Compound, Symmetry, Functional, Result
PbTaS₂, "P6₃/mmc, No. 194", r2SCAN, unscreened plasma energy of free electrons 4.70 eV; least unscreened plasma energy over polarisations 2.90 eV; lowest plasmon 18.86 eV; sunlight absorbed by an opaque piece 51 %; daylight through a 10 nm film 45 %; width of hyperbolic range 0.31 eV
LaNiZnSn2, P4/nmm, r2SCAN, unscreened plasma energy of free electrons 4.06 eV; least unscreened plasma energy over polarisations 2.57 eV; lowest plasmon 13.43 eV; sunlight absorbed by an opaque piece 45 %; daylight through a 10 nm film 25 %; width of hyperbolic range 0.00 eV
YMnIr, "Imma, No. 74", r2SCAN, unscreened plasma energy of free electrons 3.77 eV; least unscreened plasma energy over polarisations 3.65 eV; lowest plasmon 12.90 eV; plasmonic quality −ε1/ε2 at 633 nm 0.06; sunlight absorbed by an opaque piece 43 %; daylight through a 10 nm film 25 %
Ba2Cu6GaSi, R-3m, r2SCAN, unscreened plasma energy of free electrons 3.32 eV; least unscreened plasma energy over polarisations 2.47 eV; lowest plasmon 11.16 eV; plasmonic quality −ε1/ε2 at 633 nm 0.45; sunlight absorbed by an opaque piece 41 %; daylight through a 10 nm film 36 %
ZrTaAs, "I4/mmm, No. 139", r2SCAN, unscreened plasma energy of free electrons 4.36 eV; least unscreened plasma energy over polarisations 3.56 eV; lowest plasmon 19.84 eV; sunlight absorbed by an opaque piece 42 %; daylight through a 10 nm film 19 %; width of hyperbolic range 0.00 eV
Ba₂RhSn₂, "C2/m, No. 12", r2SCAN, unscreened plasma energy of free electrons 2.45 eV; least unscreened plasma energy over polarisations 1.45 eV; lowest plasmon 10.50 eV; sunlight absorbed by an opaque piece 52 %; daylight through a 10 nm film 40 %; width of hyperbolic range 0.00 eV
Mg₃Ag₂Zn₉, "Immm, No. 71", r2SCAN, unscreened plasma energy of free electrons 6.46 eV; least unscreened plasma energy over polarisations 6.07 eV; lowest plasmon 11.33 eV; plasmonic quality −ε1/ε2 at 633 nm 1.1; sunlight absorbed by an opaque piece 20 %; daylight through a 10 nm film 18 %
NbCoNiGa, "F-43m, No. 216", r2SCAN, unscreened plasma energy of free electrons 1.54 eV; lowest plasmon 16.31 eV; sunlight absorbed by an opaque piece 46 %; daylight through a 10 nm film 23 %; mean interband ε2 from 800 to 2500 nm 41
RbGa2Bi2, I4/mmm, r²SCAN+rVV10, unscreened plasma energy of free electrons 3.76 eV; least unscreened plasma energy over polarisations 0.81 eV; lowest plasmon 1.07 eV; width of clear window above plasmon 0.00 eV; sunlight absorbed by an opaque piece 56 %; daylight through a 10 nm film 33 %
La₅RhAu₂, "Pbam, No. 55", r2SCAN, unscreened plasma energy of free electrons 2.33 eV; least unscreened plasma energy over polarisations 2.04 eV; lowest plasmon 11.20 eV; plasmonic quality −ε1/ε2 at 633 nm 0.48; sunlight absorbed by an opaque piece 38 %; daylight through a 10 nm film 31 %
ZrFeSi₂, "Pnma, No. 62", r2SCAN, unscreened plasma energy of free electrons 1.88 eV; least unscreened plasma energy over polarisations 0.97 eV; lowest plasmon 19.76 eV; sunlight absorbed by an opaque piece 47 %; daylight through a 10 nm film 17 %; width of hyperbolic range 0.00 eV
Ti₃Mn₂Ga, "P4/mmm, No. 123", r2SCAN, unscreened plasma energy of free electrons 3.23 eV; least unscreened plasma energy over polarisations 1.84 eV; lowest plasmon 15.88 eV; sunlight absorbed by an opaque piece 44 %; daylight through a 10 nm film 10 %; width of hyperbolic range 0.04 eV
HfTaFe₂, "Fm-3m, No. 225", r2SCAN, unscreened plasma energy of free electrons 3.98 eV; lowest plasmon 20.35 eV; sunlight absorbed by an opaque piece 44 %; daylight through a 10 nm film 18 %; mean interband ε2 from 800 to 2500 nm 29
Zr₃NiPt₂Ga₂Al, "Amm2, No. 38", r2SCAN, unscreened plasma energy of free electrons 3.18 eV; least unscreened plasma energy over polarisations 0.81 eV; lowest plasmon 16.34 eV; sunlight absorbed by an opaque piece 44 %; daylight through a 10 nm film 20 %; width of hyperbolic range 0.42 eV
Ti₆MnAs₂, "P-62m, No. 189", r2SCAN, unscreened plasma energy of free electrons 2.49 eV; least unscreened plasma energy over polarisations 1.69 eV; lowest plasmon 18.43 eV; plasmonic quality −ε1/ε2 at 633 nm 0.11; sunlight absorbed by an opaque piece 42 %; daylight through a 10 nm film 24 %
Y₂Ni₅C₃, "P4/mbm, No. 127", r2SCAN, unscreened plasma energy of free electrons 1.64 eV; lowest plasmon 12.86 eV; plasmonic quality −ε1/ε2 at 633 nm 0.22; sunlight absorbed by an opaque piece 49 %; daylight through a 10 nm film 37 %; width of hyperbolic range 0.00 eV
Mg8Zn2Ga, C2/m, r2SCAN, unscreened plasma energy of free electrons 5.80 eV; least unscreened plasma energy over polarisations 5.64 eV; lowest plasmon 11.62 eV; plasmonic quality −ε1/ε2 at 633 nm 1.1; sunlight absorbed by an opaque piece 20 %; daylight through a 10 nm film 14 %
Zr₆TiGa₂, "P-62m, No. 189", r2SCAN, unscreened plasma energy of free electrons 2.86 eV; lowest plasmon 16.08 eV; plasmonic quality −ε1/ε2 at 633 nm 0.13; sunlight absorbed by an opaque piece 41 %; daylight through a 10 nm film 23 %; width of hyperbolic range 0.00 eV